First-principles data

[r2SCAN] Pd12Au3Sb (P4/mmm, tetragonal): E above hull = 17 meV per atom, cohesive energy Ec = 4.02 eV per atom, electronic DOS g(EF) = 0.98 per eV per atom, bare linear specific-heat coefficient γb = 37.0 mJ/(mol K²), mass per unit volume = 13.16 g/cm3, energy of formation including the spin-orbit interaction = -0.152 eV per atom
[r2SCAN] Ti5Ir6Ga (Immm, orthorhombic): E above hull = 4 meV per atom, cohesive energy Ec = 6.68 eV per atom, electronic DOS g(EF) = 0.50 per eV per atom, bare linear specific-heat coefficient γb = 14.3 mJ/(mol K²), mass per unit volume = 13.79 g/cm3, energy of formation including the spin-orbit interaction = -0.912 eV per atom
[r2SCAN] HfRh2Cu (Fm-3m, cubic): E above hull = 57 meV per atom, cohesive energy Ec = 5.92 eV per atom, electronic DOS g(EF) = 0.70 per eV per atom, bare linear specific-heat coefficient γb = 6.60 mJ/(mol K²), mass per unit volume = 12.55 g/cm3, energy of formation including the spin-orbit interaction = -0.637 eV per atom
[r2SCAN] TiTaRu2 (P4/mmm, tetragonal): E above hull = 31 meV per atom, cohesive energy Ec = 6.92 eV per atom, electronic DOS g(EF) = 0.76 per eV per atom, bare linear specific-heat coefficient γb = 7.12 mJ/(mol K²), mass per unit volume = 11.9 g/cm3, energy of formation including the spin-orbit interaction = -0.611 eV per atom
[r2SCAN] LiCeSbO (P4/nmm): E above hull = 34 meV per atom, cohesive energy Ec = 4.78 eV per atom, electronic DOS g(EF) = 0.58 per eV per atom, bare linear specific-heat coefficient γb = 5.48 mJ/(mol K²), mass per unit volume = 5.78 g/cm3, energy of formation including the spin-orbit interaction = -2.050 eV per atom
[r2SCAN+rVV10] NbWS4 (Pm, monoclinic): E above hull = 14 meV per atom, cohesive energy Ec = 5.64 eV per atom, electronic DOS g(EF) = 0.36 per eV per atom, bare linear specific-heat coefficient γb = 5.10 mJ/(mol K²), mass per unit volume = 6.00 g/cm3, energy of formation including the spin-orbit interaction = -1.048 eV per atom
[r2SCAN] V13Mo3 (Amm2, orthorhombic): E above hull = 19 meV per atom, cohesive energy Ec = 4.90 eV per atom, electronic DOS g(EF) = 1.35 per eV per atom, bare linear specific-heat coefficient γb = 50.9 mJ/(mol K²), mass per unit volume = 7.22 g/cm3
[r2SCAN] Ag3Au (Pmmn, orthorhombic): E above hull = 8 meV per atom, cohesive energy Ec = 3.06 eV per atom, electronic DOS g(EF) = 0.26 per eV per atom, bare linear specific-heat coefficient γb = 2.48 mJ/(mol K²), mass per unit volume = 12.43 g/cm3, energy of formation including the spin-orbit interaction = -0.049 eV per atom
[r2SCAN+rVV10] HgBiAs (Cmcm, orthorhombic): E above hull = 74 meV per atom, cohesive energy Ec = 2.07 eV per atom, electronic DOS g(EF) = 0.32 per eV per atom, bare linear specific-heat coefficient γb = 2.25 mJ/(mol K²), mass per unit volume = 10.15 g/cm3, energy of formation including the spin-orbit interaction = 0.070 eV per atom
[r2SCAN] CsHg2 (Imma, orthorhombic): E above hull = 0.0 meV per atom, cohesive energy Ec = 0.83 eV per atom, electronic DOS g(EF) = 0.65 per eV per atom, bare linear specific-heat coefficient γb = 4.59 mJ/(mol K²), mass per unit volume = 7.71 g/cm3, energy of formation including the spin-orbit interaction = -0.294 eV per atom
[r2SCAN] LaPd2Au3 (Imm2, orthorhombic): E above hull = 0.0 meV per atom, cohesive energy Ec = 4.43 eV per atom, electronic DOS g(EF) = 0.17 per eV per atom, bare linear specific-heat coefficient γb = 2.34 mJ/(mol K²), mass per unit volume = 13.5 g/cm3, energy of formation including the spin-orbit interaction = -0.694 eV per atom
[r2SCAN] Rh5Zn4Al (P4/mmm, tetragonal): E above hull = 1 meV per atom, cohesive energy Ec = 4.28 eV per atom, electronic DOS g(EF) = 0.38 per eV per atom, bare linear specific-heat coefficient γb = 8.9 mJ/(mol K²), mass per unit volume = 10.06 g/cm3
[r2SCAN] Y5Ge2O12 (C2/m, monoclinic): E above hull = 36 meV per atom, cohesive energy Ec = 6.44 eV per atom, electronic DOS g(EF) = 0.44 per eV per atom, bare linear specific-heat coefficient γb = 19.6 mJ/(mol K²), mass per unit volume = 5.38 g/cm3
[r2SCAN] NdCoSb2 (P4/nmm): E above hull = 87 meV per atom, electronic DOS g(EF) = 0.39 per eV per atom, bare linear specific-heat coefficient γb = 3.64 mJ/(mol K²), mass per unit volume = 7.83 g/cm3, total mag. moment w/o 4f contribution = 0.00 μB per formula unit, energy of formation including the spin-orbit interaction = -0.681 eV per atom
[r2SCAN] CeYS2 (R-3m, rhombohedral): E above hull = 0.0 meV per atom, cohesive energy Ec = 5.82 eV per atom, electronic DOS g(EF) = 0.64 per eV per atom, bare linear specific-heat coefficient γb = 6.04 mJ/(mol K²), mass per unit volume = 5.37 g/cm3
[r2SCAN+rVV10] Cs3CaCe2S6 (C2/m, monoclinic): E above hull = 0.0 meV per atom, cohesive energy Ec = 4.69 eV per atom, electronic DOS g(EF) = 0.90 per eV per atom, bare linear specific-heat coefficient γb = 25.4 mJ/(mol K²), mass per unit volume = 4.17 g/cm3